DFT results

orthorhombic Mg3InSc4Ni2 (No. 38) by r²SCAN+rVV10 => cell volume V 392.7 Å³, number of formula units Z 2